Computed values

hexagonal neptunium(III) chloride (P6_3/m) / DFT-r2SCAN / single-crystal elastic constant C44: 29.96 GPa / largest atomic spin magnetic moment: 3.961 μB / Poisson's ratio (Voigt–Reuss–Hill average): 0.272 / longitudinal sound velocity vl (polycrystalline): 3.490 km s⁻¹ / transverse wave speed cT in a polycrystalline solid: 1.953 km s⁻¹ / Debye characteristic temperature from elastic data: 219.5 K
TlAgTe (Pnma) / DFT-HSE06 / calculated electronic band gap: 1.09 eV
trigonal Cs3TlHg2Br8 (P-3m1) / r2SCAN+rVV10 / average Bader charge of Cs: 0.88 e / average Bader charge of Tl: 0.66 e / average Bader charge of Hg: 0.68 e / average Bader charge of Br: -0.58 e
orthorhombic SrIn3 (Cmcm) / DFT-r2SCAN / unscreened Drude plasma frequency ħω_p: 4.20 eV / smallest eigenvalue of the unscreened plasma frequency tensor: 3.74 eV / lowest-energy plasmon: 11.04 eV / localised surface plasmon Q factor (−ε1/ε2) for 633 nm light: 0.19 / fraction of incident sunlight absorbed by an opaque specimen: 34 % / T_vis of a 10 nm film: 15 %
cubic Ni2Al3Ge (Pn-3m) / DFT-r2SCAN / V/N: 14.8 Å³/atom
rhombohedral Y3Ni8Cu (R3m) / DFT-r2SCAN / magnetic moment per atom: 0.07 Bohr magnetons per atom
C6H6BrCdNO3 (P-1), electrons / r2SCAN with spin–orbit coupling (remark: The electrons are so heavy that they may hop rather than move in bands, which the calculation assumes) / maximum power factor divided by relaxation time at 300 K: 5.3 ×10¹⁰ W/(m K² s) / maximum power factor divided by relaxation time at 600 K: 6.0 ×10¹⁰ W/(m K² s) / maximum power factor divided by relaxation time at 900 K: 5.6 ×10¹⁰ W/(m K² s)
rhombohedral Mg3Rh4Ga (R-3m) / DFT-r2SCAN / color coordinate L*: 77 / CIELAB a* (+ red, − green): 2 / CIE 1976 b* coordinate: 1 / chroma C*: 2
trigonal Ta2ZrMoP4 (P3m1) / DFT-PBEsol (remark: doubtful) / bulk resistivity at room temperature: 56.6 μΩ cm
LiCaGaF6 (P-31c) / DFT-r2SCAN / B/G: 2.03 / longitudinal acoustic velocity: 5.78 km s⁻¹ / shear wave velocity: 3.15 km s⁻¹ / average speed of sound: 3.52 km s⁻¹ / T_Debye: 456 K / minimum lattice thermal conductivity κ_min: 1.3 W/m·K
MgNb2Ir2 (P4/mbm), (100) surface, 3.8 Å film / HSEsol / electron work function: 4.29 eV
monoclinic KBiCuCl6 (C2) / r2SCAN+U+rVV10 / onset of opposite-spin states below the top of the valence band: 0.05 eV / E_CBM(opposite spin) − E_CBM: 2.95 eV
orthorhombic ordered Ge0.5Sn0.5Te2 (Cmc2_1) / r2SCAN+rVV10 / ρ: 6.152 g/cm^3 / mean nearest-neighbor separation: 2.773 Å / a: 4.169 Å / lattice parameter b: 15.35 Å / c lattice constant: 11.84 Å / mean Ge-site bond distance (CN = 8): 3.167 Å
perovskite-type TmRh3B (110), TmRhB termination above 2 Rh / DFT-r2SCAN / electron work function: 3.56 eV
triclinic In4Sn3O12 (P1) / DFT-r2SCAN / E above hull: 39 meV per atom / atomization energy per atom: 4.63 eV atom⁻¹ / ρ: 7.24 g/cm^3 / energy of formation including the spin-orbit interaction: -1.815 eV atom⁻¹; vs expt.: In4Sn3O12 (rhombohedral, fluorite-related, R-3): density 7.3 g/cm³ (theoretical (X-ray) density)
triclinic FeSi4P4 (P1) / DFT-r2SCAN / V/N: 15.9 Å³/atom